Simulation summary

CaNiBi (space group Pnma) by PBE => total magnetic moment per formula unit 0.00 μB
CoGe$_4$O$_{10}$ (space group P4$_2$/mnm) by r2SCAN+U => total magnetic moment per formula unit 0.00 μB
Na$_2$CuTaSe$_4$ (space group Pma2) by HSE06 => total magnetic moment per formula unit 0.00 μB
TmMn$_6$GaGe$_5$ (space group I$\bar{4}$m2) by r²SCAN (remark: 4f moments left out) => total magnetic moment per formula unit 0.00 μB
TaRuFeZn (space group F$\bar{4}$3m) by HSE06 (remark: other calculations of this phase find no net moment) => total magnetic moment per formula unit 1.96 μB
La$_4$Ge$_2$Cl$_3$ (space group P$\bar{3}$m1) by rev-vdW-DF2 => total magnetic moment per formula unit 0.00 μB
TlGeBrCl$_2$ (space group Cm) by r2SCAN+rVV10 => total magnetic moment per formula unit 0.00 μB
Li3CuS2 (space group P-4m2) by PBE => total magnetic moment per formula unit 0.00 μB